Calculated properties

| Formula | Symmetry | Theory | Result |
|---|---|---|---|
| tetragonal CuAgGa2Se4 | I-4 | SevenNet-l3i5 (machine-learned potential) | conventional cell volume (16 atoms) 387.3 Å³ |
| tetragonal YSc2N3 | P4/nmm | PET-OMAD-S (machine-learned potential) | conventional cell volume (Z = 2) 147.3 Å³ |
| LiGaGeO4 | Imma | HSE | conventional cell volume (28 atoms) 275.2 Å³ |
| orthorhombic Pt2B | Pnnm | MACE-MPA-0 (machine-learned potential) | conventional cell volume 80.42 Å³; number of atoms in the cell 6 |
| orthorhombic NiFe3Co3 | Fmm2 | GGA-PBEsol | conventional cell volume (Z = 4) 303.8 Å³ |
| tetragonal ordered Cs0.5Rb0.5CaP | P4mm | PET-OMat-S (machine-learned potential) | conventional cell volume (6 atoms) 207.0 Å³ |
| Y2Cu2O5 | C2/m | MACE-MPA-0 (machine-learned potential) | conventional cell volume 227.4 Å³; number of atoms in the cell 18 |
| cubic TaMn | Pm-3m | r²SCAN+rVV10 | conventional cell volume 28.01 Å³; number of atoms in the cell 2 |
| orthorhombic TiAu4 | Pnma | r²SCAN | conventional cell volume (Z = 4) 339.9 Å³ |
| hexagonal TiMoAs | P-62m | MACE-MPA-0 (machine-learned potential) | conventional cell volume 138.9 Å³; number of formula units Z 3 |
| full-Heusler LiPd2Ge | - | SevenNet-l3i5 (machine-learned potential) | conventional cell volume 225.8 Å³; number of atoms in the cell 16 |
| tetragonal KNaLiNiO2 | I-4m2 | r²SCAN | conventional cell volume 175.8 Å³; number of formula units Z 2 |
| cubic FeGa4 | Im-3m | PET-OMat-S (machine-learned potential) | conventional cell volume (Z = 2) 173.1 Å³ |
| SiC | P63/mmc | GGA-PBE | conventional cell volume 33.96 Å³; number of formula units Z 2 |
| Hf5TaGa4 | P4/m | r²SCAN | conventional cell volume 186.5 Å³; number of formula units Z 1 |
| tetragonal BaGa2Te4 | P4/nbm | N12 | conventional cell volume 485.2 Å³; number of formula units Z 2 |
| orthorhombic La2YBiO4Te2 | Amm2 | MS-PBEl | conventional cell volume 425.3 Å³; number of formula units Z 2; volume per atom 21.26 Å³ |
| hexagonal CaIn2As2 | P63/mmc | LDA | conventional cell volume (Z = 2) 254.3 Å³; volume per atom 25.43 Å³ |
| orthorhombic Ru3Rh | Pmmn | r²SCAN | conventional cell volume 108.2 Å³; number of formula units Z 2 |
| orthorhombic La5Ni2Rh3 | Immm | r²SCAN+rVV10 | conventional cell volume (20 atoms) 469.4 Å³ |
| monoclinic Ca2Fe7O11 | C2/m | r²SCAN+U | conventional cell volume 426.8 Å³; number of formula units Z 2 |
| rhombohedral CsRbNi15In13Sb4 | R3m | r²SCAN+rVV10 | conventional cell volume (hexagonal axes, Z = 3) 1972 Å³ |
| Ti2SiCrC4 | P3m1 | MACE-MPA-0 (machine-learned potential) | conventional cell volume (Z = 2) 188.5 Å³ |
| CaTiO3 | R3c | r²SCAN | conventional cell volume (hexagonal axes, Z = 6) 340.2 Å³; volume per atom 11.34 Å³ |
| monoclinic MnBi2Se4 | C2/m | GGA-PBEsol | conventional cell volume 712.9 Å³; number of atoms in the cell 28 |
| monoclinic Dy2HgO4 | C2/m | r²SCAN | conventional cell volume (Z = 4) 413.3 Å³; volume per atom 14.76 Å³ |
| hexagonal Mo5N6 | P63/mcm | r²SCAN | conventional cell volume (Z = 2) 229.5 Å³ |
| rock-salt SrTe | - | PET-OMat-S+D3(BJ) (machine-learned potential) | conventional cell volume (Z = 4) 290.5 Å³; volume per atom 36.32 Å³ |
| tetragonal Sc5NiAg4 | P4/mmm | PET-OMat-S (machine-learned potential) | conventional cell volume (10 atoms) 193.8 Å³ |
| orthorhombic Mn2Fe2Si | P212121 | r²SCAN | conventional cell volume (20 atoms) 253.4 Å³ |
| tetragonal CoGa3 | P42/mnm | r²SCAN | conventional cell volume 244.5 Å³; number of formula units Z 4 |
| tetragonal SiC3 | P-4m2 | MEAM (force field) | conventional cell volume (4 atoms) 27.87 Å³ |